{"formula": "PdSn₄", "sg": "P4/nbm, #125", "xc": "DFT-PBEsol", "volume of the unit cell (10 atoms) [Å³]": 235.1}
{"formula": "PdRhZnZr", "sg": "I-4m2, #119", "xc": "DFT-r2SCAN", "volume of the unit cell (8 atoms) [Å³]": 125.6, "volume per atom [Å³]": 15.70}
{"formula": "cubic indium nitride", "xc": "DFT-PBEsol", "volume of the unit cell (Z = 4) [Å³]": 124.1, "volume per atom [Å³]": 15.52}
{"formula": "As₂B₄PSb", "sg": "R3m, #160", "xc": "MS0", "volume of the unit cell (hexagonal axes, Z = 3) [Å³]": 342.3}
{"formula": "BaB₄O₇ (barium tetraborate)", "sg": "R32, #155", "xc": "DFT-r2SCAN", "volume of the unit cell (hexagonal axes) [Å³]": 417.6, "number of formula units Z": 3}
{"formula": "BaGePtZn₂", "sg": "I4mm, #107", "xc": "r2SCAN+SOC", "volume of the unit cell (10 atoms) [Å³]": 211.4}
{"formula": "HgPbTe₂", "sg": "R-3m, #166", "xc": "DFT-PBE", "volume of the unit cell (hexagonal axes) [Å³]": 388.1, "number of atoms in the cell": 12, "volume per atom [Å³]": 32.34}
{"formula": "Sc2Ni11AuIn2", "sg": "I4/mmm", "xc": "DFT-PBEsol", "volume of the unit cell (32 atoms) [Å³]": 408.8, "volume per atom [Å³]": 12.77}
{"formula": "ordered In₀.₅Ga₀.₅S₀.₅Se₀.₅", "sg": "P-6m2, #187", "xc": "PBE+D3(BJ)", "volume of the unit cell (8 atoms) [Å³]": 202.5, "volume per atom [Å³]": 25.31}
{"formula": "Ge₃Si₂Sn₃", "sg": "P3m1, #156", "xc": "GFN1-xTB (tight binding)", "volume of the unit cell [Å³]": 212.8, "number of formula units Z": 1}
{"formula": "KOH (potassium hydroxide)", "sg": "P2₁/c, #14", "xc": "BEEF-vdW", "volume of the unit cell (12 atoms) [Å³]": 190.0}
{"formula": "C₂PdTi₃", "sg": "P6₃/mmc, #194", "xc": "DFT-r2SCAN", "volume of the unit cell [Å³]": 145.8, "number of formula units Z": 2, "volume per atom [Å³]": 12.15}